DFT results

Ba8Al10O5(BO3)12 (No. 2), F incorporated on the O sublattice (F_O), Wyckoff position 2i (0.06, 0.29, 0.87), at the chemical potential limit that most favours the defect
functional: r2SCAN with HSE06 band edges
formation energy with Fermi level at valence band top (charge +1): -2.63 eV
formation energy with Fermi level at valence band top (charge 0): 2.73 eV
formation energy with Fermi level at valence band top (charge -1): 6.75 eV

La2Ag3AuSn4 (P-4m2)
functional: DFT (r2SCAN)
resistivity times mean free path along worst axis: 27.3 ×10⁻¹⁶ Ω m²

Hf2PN (No. 194)
functional: DFT (r2SCAN)
states at the Fermi level: 0.12 per eV per atom

ZrAl3/InAlAs2(001) metal-semiconductor junction
functional: DFT (r2SCAN)
interface energy: 0.51 J/m²

rock-salt MgO(100) on a cubic BaF2(110) substrate
functional: r2SCAN+rVV10
work of separation: 0.619 J/m²
shortest distance across: 2.25 Å
interface dipole: 1.70 eV

CdZn7S5Se3 (No. 156)
functional: DFT (PBEsol)
hole mass (harmonic mean over directions): 0.383 m_e

C9H9ClO3 (No. 4)
functional: hybrid DFT (HSE06)
computed least direct gap: 4.32 eV
computed band gap with spin-orbit coupling: 4.30 eV

PdNb2O6 (No. 15)
functional: DFT (r2SCAN)
rms displacement along one axis at 0 K (Pd): 0.036 Å
rms displacement along one axis at 0 K (Nb): 0.033 Å
rms displacement along one axis at 0 K (O): 0.056 Å

platinum monogermanide (PtGe) (No. 12)
functional: DFT (r2SCAN)
interband ε2 (0.5 eV): 43
interband ε2 (0.75 eV): 41
interband ε2 (1 eV): 45
interband ε2 (1.25 eV): 27
interband ε2 (1.5 eV): 23
interband ε2 (2 eV): 19

BaCrCoP2 (No. 119)
functional: DFT (r2SCAN)
unscreened plasma energy of free electrons: 2.00 eV
least unscreened plasma energy over polarisations: 1.23 eV
lowest plasmon: 12.86 eV
sunlight absorbed by an opaque piece: 60 %
daylight through a 10 nm film: 36 %
width of hyperbolic range: 0.00 eV

magnesium ferrite (MgFe2O4) (No. 227)
functional: DFT (r2SCAN)
formation energy: -2.00 eV per atom
experiment: formation enthalpy -1428 kJ/mol, or -2.114 eV/atom (α, cubic)

tetragonal Si3Ge(110) [diamond structure (100)]/tetragonal ZnSnP2(100) heterojunction
functional: r2SCAN+rVV10 with HSE06 band edges
remark: not checked against measurements
valence offset (film less substrate): -0.02 eV
conduction offset (film less substrate): -0.91 eV

ZrRhSn(11-22) surface (No. 190), outermost layer a half-occupied layer of Rh, subsurface Rh and Sn
functional: DFT (r2SCAN)
work function: 4.41 eV

CoRh6Ir (No. 123)
functional: DFT (r2SCAN)
volume: 13.5 Å³ per atom

TlAuCl2F2 (No. 15)
functional: r2SCAN+rVV10 shifted to the HSE06 gap
computed onset above band gap: 0.11 eV
onset of direct absorption at 10 per μm: 3.03 eV
direct absorption at 589 nm: 0.00 per μm
efficiency of an ideal solar cell 0.5 μm thick by direct absorption: 10.4 %

CdBe4Te5(201) surface (No. 115)
functional: r2SCAN+rVV10
remark: perhaps lowered by a distortion
surface energy: 0.54 J/m²

Pd9Cu2Ag (No. 123)
functional: DFT (r2SCAN)
resistivity times mean free path along worst axis: 8.01 ×10⁻¹⁶ Ω m²
spin polarisation of current: 4 %

W2ReRh3 (No. 51)
functional: DFT (r2SCAN)
density: 16.57 g/cm³
energy above competing phases: 35 meV/atom
cohesive energy: 6.81 eV/atom
states at Fermi level: 0.55 per eV per atom

Cu2Ta4O11 (No. 15)
functional: DFT (r2SCAN)
elastic constant (C44): 89.4 GPa
elastic constant (C55): 82.9 GPa
elastic constant (C66): 17.1 GPa
elastic constant (C15): 13.1 GPa
elastic constant (C25): -8.2 GPa
elastic constant (C35): 3.8 GPa

Sr2MnSbSe5 (Cmc21)
functional: r2SCAN+rVV10
remark: metallic, and in good metals electrons carry most of the heat
bulk over shear modulus: 2.52
longitudinal sound speed: 3.58 km/s
transverse sound speed: 1.82 km/s
mean sound speed: 2.04 km/s
Debye temperature: 204 K
minimum lattice thermal conductivity: 0.45 W/(m K)

Li4Al3Ge3O12Br (No. 218)
functional: DFT (r2SCAN)
rms displacement along one axis at 0 K (Li): 0.088 Å
rms displacement along one axis at 0 K (Al): 0.045 Å
rms displacement along one axis at 0 K (Ge): 0.037 Å
rms displacement along one axis at 0 K (O): 0.058 Å
rms displacement along one axis at 0 K (Br): 0.055 Å

sodium dithiophosphate (Na3PO2S2) (No. 61)
functional: DFT (r2SCAN)
electrons per atom (filled shells, P 3p): 1.7
band centre from the valence band top (filled shells, P 3p): -5.98 eV
electrons per atom (filled shells, O 2p): 5.1
band centre from the valence band top (filled shells, O 2p): -3.33 eV
electrons per atom (filled shells, S 3p): 4.9
band centre from the valence band top (filled shells, S 3p): -1.32 eV

BaYCuCoO5 (No. 129)
functional: r2SCAN+U
electron mass (in the ab plane): 0.66 m_e

GeSi7C2 (R3m)
functional: rev-vdW-DF2
density of states within about 0.4 eV of the Fermi level: 0.096 states/eV per atom